First-principles data

Task: estimate the r2SCAN meta-GGA result for Y4Al4O11 in P1 (remark: signs depend on the cell's orientation).
Answer: r31 -0.33 pm/V, r22 -0.27 pm/V, r43 0.24 pm/V, r12 -0.20 pm/V, r21 0.20 pm/V and r62 0.07 pm/V